First-principles data

| Compound | Space group | Theory | Remark | Total spin moment [μB per formula unit] |
|---|---|---|---|---|
| hexagonal UPdGe | P$\bar{6}$2m, No. 189 | DFT (PBEsol) | another spin order may be lower | 2.47 |
| tetragonal Fe$_{4}$Ga$_{3}$ | I4/mmm, No. 139 | r2SCAN+rVV10 | another spin order may be lower | 9.81 |
| Sc4Co4Ge7 | I4/mmm | DFT (PBE) | - | 0.00 |
| FeNi9Zn2 | P4/mmm | GAM | - | 7.25 |
| ScClF₂ | No. 123 | DFT (r2SCAN) | - | 0.00 |
| cubic K$_{2}$TlBiCl$_{6}$ | Fm$\bar{3}$m, No. 225 | r2SCAN+rVV10 | - | 0.00 |
| Na₂PrTe₂F | No. 65 | DFT (PBE) | another spin order may be lower | 2.01 |
| triclinic K$_{2}$MoBrCl$_{6}$ | P1, No. 1 | r2SCAN+U+rVV10 | - | 1.0 |
| Na₅CoSeO₂ | No. 123 | DFT (r2SCAN) | other calculations of this phase find no net moment | 2.00 |
| RuIrCo | P3m1 | PW91 | doubtful; another spin order may be lower | 1.28 |
| K2Mo3O10 | C2/c | hybrid DFT (HSE06) | - | 0.00 |
| ScMnS2 | P4/mmm | DFT (r2SCAN) | another spin order may be lower | 4.39 |
| monoclinic Au$_{4}$Bi$_{2}$S | C2/m, No. 12 | r2SCAN+rVV10 | - | 0.00 |
| monoclinic Y$_{6}$Rh$_{2}$C | P2$_{1}$/c, No. 14 | DFT (r2SCAN) | - | 0.00 |
| orthorhombic MgIn$_{2}$Po$_{4}$ | Imma, No. 74 | r2SCAN+rVV10 | - | 0.00 |
| tetragonal Fe$_{2}$Ni$_{9}$Pb | P4/mmm, No. 123 | DFT (PBEsol) | another spin order may be lower | 10.10 |
| beta-Na$_{2}$NpO$_{4}$ | - | r2SCAN+U | - | 0.00 |
| RbK2Br3 | I4/mmm | r2SCAN+rVV10 | - | 0.00 |
| monoclinic MgTi$_{2}$O$_{2}$(PO$_{4}$)$_{2}$ | P2$_{1}$/c, No. 14 | hybrid DFT (HSE06) | - | 0.00 |
| tetragonal UAsS | P4/nmm, No. 129 | DFT (r2SCAN) | the magnetic order is undecided | 2.7 |
| triclinic Eu$_{2}$B$_{2}$O$_{5}$ | P$\bar{1}$, No. 2 | DFT (r2SCAN) | the magnetic order is undecided | 14.00 |
| rhombohedral RaGe(BO$_{3}$)$_{2}$ | R$\bar{3}$, No. 148 | DFT (r2SCAN) | - | 0.00 |
| KNaC2 | P213 | DFT (r2SCAN) | - | 0.00 |
| orthorhombic SrCaMnS$_{3}$ | Pnma, No. 62 | DFT (r2SCAN) | - | 0.00 |
| monoclinic Ba$_{2}$MgIn$_{3}$ | Cm, No. 8 | r2SCAN+rVV10 | - | 0.00 |
| tetragonal Eu$_{3}$CaMg$_{2}$ | P4/mmm, No. 123 | DFT (PBEsol) | another spin order may be lower | 22.06 |
| ScHf5O11(OH) | P21/c | DFT (r2SCAN) | - | 0.00 |
| orthorhombic LuOI | Pmmn, No. 59 | r2SCAN+rVV10 | - | 0.00 |
| FeMoB2 | Amm2 | mBEEF | - | 2.16 |
| tetragonal Pb$_{2}$HgBr$_{2}$F$_{2}$ | I4/mmm, No. 139 | HSE06+D3 | - | 0.00 |
| tetragonal CrNi$_{12}$Pt$_{3}$ | P4/mmm, No. 123 | DFT (r2SCAN) | - | 9.36 |
| Ni6V2O9 | P-1 | hybrid DFT (HSE06) | - | 0.00 |